Calculated properties

r²SCAN run on CuRhCoV [F-43m, #216] finished: mean Bader charge (V) = 1.17 e, mean Bader charge (Co) = -0.18 e, mean Bader charge (Rh) = -0.91 e, mean Bader charge (Cu) = -0.08 e